{"formula": "AlB2-type MgB2", "sg": "P6/mmm", "case": "(10-11) surface, 8.5 Å film", "xc": "optB86b-vdW", "work function Φ [eV]": 3.68}
{"formula": "Sc2RuZn2", "sg": "I4/mmm", "case": "(001) surface, ending in Sc over Ru", "xc": "r2SCAN", "work function Φ [eV]": 3.23}